Simulation summary

Within an optimally tuned hybrid (PBE-based), Cs2GeSe3 [C2/m, monoclinic] is found to have a tuned fraction of short-range exact exchange of 37.2 % and a WF spread Ω for the orbital used to tune the hybrid of 2.73 Å². Within r²SCAN, IrPS [P21/c, monoclinic] is found to have a mean Bader charge on iridium atoms of 0.18 e, a mean Bader charge on phosphorus atoms of 0.35 e and a mean Bader charge on sulfur atoms of -0.53 e. Ag4SrP2 [R-3m, rhombohedral] was studied in r²SCAN, where its spectral reflectance R(λ) at 450 nm equals 42 %, its spectral reflectance R(λ) at 550 nm equals 45 %, its spectral reflectance R(λ) at 633 nm equals 48 % and its spectral reflectance R(λ) at 650 nm equals 48 %. Within r²SCAN, Ga3Mg9Ba [C2/m, monoclinic] (remark: metallic, and in good metals electrons carry most of the heat) is found to have a B/G ratio of 1.52, a longitudinal wave velocity of 4.93 km s⁻¹, a transverse elastic wave velocity vt of 2.92 km s⁻¹, an average speed of sound of 3.24 km s⁻¹, a T_Debye of 341 K and a κL,min of 0.75 W m⁻¹ K⁻¹. Within r²SCAN, CuCo2Ge2 [Pmma, orthorhombic] is found to have a maximum on-site magnetic moment of 0.76 μB, a μ0M of 0.164 T, an abs(P(EF)) of 0.00 % and an energy of the lowest non-ferromagnetic order relative to the ferromagnetic state of 8 meV per magnetic atom. BaSr2O3 [P-3m1] (at 300 K) was studied in r²SCAN, where its median mean free path (MFP) of heat-conducting phonons equals 19 nm, its v_median of heat-carrying phonons equals 2.6 km s⁻¹ and its median lifetime of the phonons responsible for heat conduction equals 8.7 ps. Rb2GeSe3 [C2/m, monoclinic] was studied in DD-RSH-CAM with spin-orbit coupling, where its calculated excess of the smallest direct bandgap over the fundamental bandgap at the DD-RSH-CAM level equals 0.09 eV. Within r2SCAN with HSE06 band edges, In_Cd in Ga4CdAs4S [R3m, rhombohedral] (defect formation energy minimized over growth conditions) is found to have a formation energy (charge +1, Fermi level at VBM) of -0.50 eV, a formation energy (charge 0, Fermi level at VBM) of 0.73 eV and a formation energy (charge -1, Fermi level at VBM) of 2.56 eV. V_Ag (q = 0) in AgMgGd [P-62m, hexagonal] (2d site at (1/3, 2/3, 0.5), Ag-rich limit) was studied in r²SCAN, where its formation energy before geometry optimization equals 1.23 eV and its change in net magnetic moment equals 0.0 μB. CaBiO5P [P-1, triclinic] was studied in r²SCAN, where its stiffness matrix element C24 equals 9.7 GPa, its stiffness matrix element C25 equals 10.9 GPa, its stiffness matrix element C26 equals -9.1 GPa, its stiffness matrix element C34 equals -7.4 GPa, its stiffness matrix element C35 equals -25.8 GPa and its stiffness matrix element C36 equals 18.2 GPa. TaBa2N3 [C2/c, monoclinic] was studied in r²SCAN, where its average on-site IFC (Ba) equals 85 N/m, its average on-site IFC (Ta) equals 645 N/m and its average on-site IFC (N) equals 202 N/m. Within r2SCAN+rVV10, the 57Fe Mössbauer spectrum of C18H9Cl3FeI2 [P-1, triclinic] is found to have a Fe isomer shift relative to α-Fe of 0.40 mm/s, an electric quadrupole splitting at the iron nucleus of 1.83 mm/s, a Vzz at the Fe nucleus of 10.9 ×10²¹ V/m² and an asymmetry parameter of the electric field gradient at Fe of 0.21. Within r2SCAN+rVV10, LiNpCl6 [C2/m] is found to have a conduction-band effective mass of 16.00 m₀. the interface of SrZrO3 with Ba0.5Sr0.5Zr0.5Sn0.5O3 grown on SrZrO3(001) was studied in a dielectric-dependent hybrid + SOC, where its hole barrier from SrZrO3 into Ba0.5Sr0.5Zr0.5Sn0.5O3 equals 0.062 eV, its calculated bandgap of SrZrO3 equals 5.925 eV and its calculated bandgap of Ba0.5Sr0.5Zr0.5Sn0.5O3 equals 6.611 eV. KAcO2 [R-3m] was studied in r²SCAN, where its conduction-band effective mass equals 0.40 m₀. Within r²SCAN, AlGa2Cu2 [Pmmn, orthorhombic] is found to have a color coordinate L* of 86, a CIE a* of 0.00, a CIELAB b* (+ yellow, − blue) of -2 and a C*ab of 2. Within r²SCAN, a (001)-oriented surface of Sr4As2S [I-42d, tetragonal] (remark: may be polar) is found to have a surface formation energy of 0.73 J/m2. A film, in (110) orientation, of In2Cs2As2S (~12 Å thick, indexed on the ordered crystal's axes, outermost Cs replaced by K) was studied in HSE, where its EA equals 2.45 eV. Within r²SCAN, AlZnZrMg [Pmmm, orthorhombic] is found to have a stiffness matrix element C44 of 73.2 GPa, a stiffness matrix element C55 of 77.4 GPa and a stiffness matrix element C66 of 87.2 GPa. Zn4AgIr [C2/m, monoclinic] was studied in r²SCAN, where its interband part of Im ε(ω) at a photon energy of 0.5 eV equals 37, its interband part of Im ε(ω) at a photon energy of 0.75 eV equals 42, its interband part of Im ε(ω) at a photon energy of 1 eV equals 36, its interband part of Im ε(ω) at a photon energy of 1.25 eV equals 25, its interband part of Im ε(ω) at a photon energy of 1.5 eV equals 18 and its interband part of Im ε(ω) at a photon energy of 2 eV equals 12. GaRh5Mg2Si2 [P4/mbm, tetragonal] was studied in r²SCAN, where its PDOS(EF) of rhodium 4d orbitals per eV per atom of Rh equals 0.37, its PDOS(EF) of gallium 4s orbitals per eV per atom of Ga equals 0.017, its PDOS(EF) of gallium 4p orbitals per eV per atom of Ga equals 0.26 and its PDOS(EF) of silicon 3p orbitals per eV per atom of Si equals 0.17. Within r2SCAN+U+rVV10, Ni(NH2SO3)2·4H2O [P-1] is found to have a N 2p orbital occupancy per atom of 4.3, a barycentre of the filled part of the N 2p band referenced to the valence band edge Ev of -5.08 eV, a H 1s orbital occupancy per atom of 0.4, a barycentre of the filled part of the H 1s band referenced to the valence band edge Ev of -7.29 eV, a Ni 3d orbital occupancy per atom of 8.2 and a barycentre of the filled part of the Ni 3d band referenced to the valence band edge Ev of -2.11 eV. Within HSE, C14H12Br2O6Zn [C2/c, monoclinic] is found to have a calculated band-gap energy of 4.42 eV. Within r2SCAN with HSE06 band edges, In_S in CuAu-type InCuS2 (defect formation energy minimized over growth conditions) is found to have a defect formation enthalpy with the Fermi energy at midgap of 1.71 eV.